DFT results

[HISS] KNaLi4Ag2I8 (Cm): unit-cell volume = 1204 Å³, number of atoms in the cell = 32, volume per atom = 37.61 Å³
[r2SCAN meta-GGA] HgBe3S3Se (Pmm2): unit-cell volume (Z = 1) = 141.0 Å³
[DFT (PBEsol)] tetragonal SrRuGa (P4/nmm, tetragonal): unit-cell volume (Z = 2) = 138.7 Å³
[r2SCANh] spinel cadmium aluminate: unit-cell volume = 582.4 Å³, number of formula units Z = 8, volume per atom = 10.40 Å³
[PET-OMAD-S+D3(BJ) (machine-learned potential)] monoclinic potassium tetrachloroaurate(III) (KAuCl4) (C2/c, monoclinic): unit-cell volume = 599.9 Å³, number of formula units Z = 4, volume per atom = 24.99 Å³
[optB88-vdW] hexagonal lithium antimonide: unit-cell volume = 159.7 Å³, number of atoms in the cell = 8
[r2SCAN+rVV10] tetragonal RbBa2BiO (P4/mmm, tetragonal): unit-cell volume = 160.6 Å³, number of formula units Z = 1
[r2SCAN+D3(BJ)] SiSbH (R3m): unit-cell volume (hexagonal axes) = 206.5 Å³, number of atoms in the cell = 9
[SevenNet-l3i5 (machine-learned potential)] monoclinic NdYTa2O8 (P2, monoclinic): unit-cell volume (12 atoms) = 157.5 Å³
[PBE+D3(BJ)] AuInSSe (R3m): unit-cell volume (hexagonal axes, Z = 3) = 308.4 Å³
[HSE06 hybrid DFT] LiSr4TaNb2O12 (I4/mmm): unit-cell volume = 518.7 Å³, number of atoms in the cell = 40
[r2SCAN meta-GGA] tetragonal MoMnRh6 (P4/mmm, tetragonal): unit-cell volume (Z = 1) = 111.2 Å³, volume per atom = 13.90 Å³
[r2SCAN meta-GGA] KNa2CuO2 (I4mm): unit-cell volume = 201.0 Å³, number of formula units Z = 2
[vdW-DF-cx] tetragonal Y3ScPt4 (P4/mmm, tetragonal): unit-cell volume = 157.2 Å³, number of atoms in the cell = 8, volume per atom = 19.66 Å³
[HSE06 hybrid DFT] RbAuSeS2 (C2/c): unit-cell volume = 635.1 Å³, number of atoms in the cell = 20
[r2SCAN meta-GGA] trigonal YAgS2 (P3m1, trigonal): unit-cell volume = 93.43 Å³, number of atoms in the cell = 4